DFT results

| Crystal | Space group | Method | Result |
|---|---|---|---|
| cubic HgMg3Te4 | P-43m | r²SCAN | shear modulus (Hill average) 13.67 GPa; Young's modulus (Hill average) 36.64 GPa; elastic constant C11 49.20 GPa; elastic constant C12 32.83 GPa; elastic constant C44 19.26 GPa |
| hexagonal AuCZr2 | P6_3/mmc | PET-OMAD-S (machine-learned potential) | shear modulus (Hill average) 48.79 GPa; Young's modulus (Hill average) 130.8 GPa; elastic constant C11 205.4 GPa; elastic constant C12 87.28 GPa; elastic constant C13 106.7 GPa; elastic constant C33 220.1 GPa |
| tetragonal AgAuPt2Zr8 | I4/mmm | PET-OMat-S (machine-learned potential) | shear modulus (Hill average) 44.33 GPa; Young's modulus (Hill average) 118.1 GPa; highest zone-centre vibration of the computed cell 213.0 cm⁻¹; energy of mixing from Zr4PtAg and Zr4PtAu in the P4/mmm structure -0.953 meV/atom; Poisson's ratio (Hill average) 0.332; longitudinal speed of sound in a polycrystal 4.315 km/s |
| rhombohedral CoSiTa | R-3m | PBEsol | shear modulus (Hill average) 88.16 GPa; Young's modulus (Hill average) 230.0 GPa; elastic constant C11 304.2 GPa; elastic constant C12 134.9 GPa; elastic constant C13 142.8 GPa; elastic constant C33 316.9 GPa |
| Pt8Au | Immm | PET-OMAD-S (machine-learned potential) | shear modulus (Hill average) 38.26 GPa; Young's modulus (Hill average) 109.2 GPa; Poisson's ratio (Hill average) 0.427; longitudinal speed of sound in a polycrystal 3.743 km/s; transverse speed of sound in a polycrystal 1.339 km/s; elastic Debye temperature 182.9 K |
| orthorhombic CdS3Sr2 | Immm | PBEsol | shear modulus (Hill average) 27.05 GPa; Young's modulus (Hill average) 70.41 GPa; Poisson's ratio (Hill average) 0.301; longitudinal speed of sound in a polycrystal 4.662 km/s; transverse speed of sound in a polycrystal 2.485 km/s |
| orthorhombic CdS3Sn | Pnma | PET-OMAD-S (machine-learned potential) | shear modulus (Hill average) 19.61 GPa; Young's modulus (Hill average) 53.65 GPa; Poisson's ratio (Hill average) 0.368; longitudinal speed of sound in a polycrystal 4.281 km/s; transverse speed of sound in a polycrystal 1.956 km/s; elastic Debye temperature 237.1 K |
| rhombohedral AgCl6Ta | R-3 | PBEsol | shear modulus (Hill average) 9.45 GPa; Young's modulus (Hill average) 24.00 GPa; elastic constant C11 27.28 GPa; elastic constant C12 8.58 GPa; elastic constant C13 12.18 GPa |
| monoclinic AlAs3BGaInSb | Pm | PET-MAD-S 1.6 (machine-learned potential) | shear modulus (Hill average) 41.29 GPa; Young's modulus (Hill average) 103.0 GPa; highest zone-centre vibration of the computed cell 539.9 cm⁻¹; energy of mixing from AlInGaBAs4 and AlInGaBSb4 in the Pm structure -10.27 meV/atom; Poisson's ratio (Hill average) 0.248; Vickers hardness (empirical estimate) 6.234 GPa |
| rhombohedral C3Hf3NV | R3m | PET-MAD-S 1.6 (machine-learned potential) | shear modulus (Hill average) 172.3 GPa; Young's modulus (Hill average) 413.5 GPa; Poisson's ratio (Hill average) 0.200; longitudinal speed of sound in a polycrystal 6.290 km/s; transverse speed of sound in a polycrystal 3.854 km/s; elastic Debye temperature 563.0 K |
| tetragonal Ag2Cs3I | P4/mmm | SevenNet-l3i5 (machine-learned potential) | shear modulus (Hill average) 3.98 GPa; Young's modulus (Hill average) 10.64 GPa; elastic constant C11 14.87 GPa; elastic constant C12 6.39 GPa; elastic constant C13 7.92 GPa; elastic constant C33 28.65 GPa |
| trigonal GaInSb2 | P3m1 | LDA | shear modulus (Hill average) 25.15 GPa; Young's modulus (Hill average) 64.55 GPa; elastic constant C11 84.89 GPa; elastic constant C12 34.84 GPa; elastic constant C13 26.04 GPa; elastic constant C33 103.5 GPa |